Calculated properties

DFT (PBEsol) predicts that Zr2SO (P-6m2) has a unit-cell volume of 58.22 Å³, a number of formula units Z of 1 and a volume per atom of 14.55 Å³.
r2SCAN meta-GGA gives KMg2Zn2Bi3 (R-3m) a cell volume (hexagonal axes) of 723.4 Å³ and a number of atoms in the cell of 24.
DFT (PBEsol) predicts that Pb$_{2}$HgSnS$_{4}$ (R$\bar{3}$m, rhombohedral) has a conventional cell volume (hexagonal axes, Z = 3) of 570.0 Å³.
r2SCAN+rVV10 gives Na$_{5}$LiBr$_{6}$ (C2/m, monoclinic) a unit cell volume of 593.8 Å³, a number of formula units Z of 2 and a volume per atom of 24.74 Å³.
DFT (PBEsol) gives Mg$_{2}$Y (Fd$\bar{3}$m, cubic) a conventional cell volume (24 atoms) of 607.9 Å³ and a volume per atom of 25.33 Å³.
DFT (PBEsol) gives GeSe$_{2}$ (I4/mcm, tetragonal) a unit cell volume of 257.8 Å³ and a number of formula units Z of 4.
r2SCAN+rVV10 gives AlSbO$_{3}$ (P2$_{1}$2$_{1}$2$_{1}$, orthorhombic) a cell volume of 302.4 Å³ and a number of atoms in the cell of 20.
MACE-MPA-0 (machine-learned potential) predicts that BaGeP$_{2}$ (I$\bar{4}$2d, tetragonal) has a volume of the unit cell of 425.5 Å³, a number of formula units Z of 4 and a volume per atom of 26.60 Å³.
rVV10 predicts that V$_{2}$Se$_{5}$ (Pmmn, orthorhombic) has a unit cell volume (14 atoms) of 405.4 Å³.
r2SCAN meta-GGA gives Pb$_{2}$PtO$_{6}$ (Pnnm, orthorhombic) a conventional cell volume of 249.7 Å³ and a number of atoms in the cell of 18.
r2SCAN+rVV10 gives C14H17N3O2 (C2) a cell volume (144 atoms) of 1299 Å³ and a volume per atom of 9.020 Å³.
HSE06 hybrid DFT gives Ta5Nb3Au2 (Amm2) a cell volume (20 atoms) of 355.4 Å³.
DFT-LDA predicts that Co2Ni2As3P (Pmm2) has a unit cell volume of 102.6 Å³, a number of formula units Z of 1 and a volume per atom of 12.83 Å³.
PET-OMAD-S (machine-learned potential) predicts that cotunnite-type PbF$_{2}$ has a unit-cell volume (Z = 4) of 189.2 Å³.
PET-OMAD-S (machine-learned potential) predicts that CuSi2P3 (Imm2) has a unit cell volume of 212.2 Å³, a number of formula units Z of 2 and a volume per atom of 17.68 Å³.
r2SCAN+rVV10 gives Nd$_{3}$Bi$_{7}$ (Immm, orthorhombic) a cell volume of 1276 Å³ and a number of atoms in the cell of 40.
r2SCAN meta-GGA predicts that Hf2Pt2In (P42/mnm) has a unit cell volume of 381.0 Å³ and a number of formula units Z of 4.
r2SCAN meta-GGA predicts that LiVMoO4 (Imma) has a unit-cell volume (Z = 4) of 293.2 Å³.
rev-vdW-DF2 gives NbPd (Pmma, orthorhombic) a volume of the unit cell of 65.25 Å³ and a number of formula units Z of 2.
HISS+SOC gives Na2Li4PSb (Pmm2) a cell volume V of 164.9 Å³ and a number of formula units Z of 1.
SevenNet-0 (machine-learned potential) gives HfZrCSe (R3m, rhombohedral) a volume of the conventional unit cell (hexagonal axes) of 196.1 Å³ and a number of formula units Z of 3.
HSE06 hybrid DFT gives LaNiCuGa (R3m) a unit cell volume (hexagonal axes, Z = 3) of 229.0 Å³.
r2SCAN+rVV10 predicts that rhombohedral WS$_{2}$ has a cell volume V (hexagonal axes) of 163.1 Å³, a number of atoms in the cell of 9 and a volume per atom of 18.12 Å³.
r2SCAN meta-GGA gives Pt$_{3}$Tl (P6$_{3}$/mmc, hexagonal) a unit cell volume (8 atoms) of 135.0 Å³ and a volume per atom of 16.88 Å³.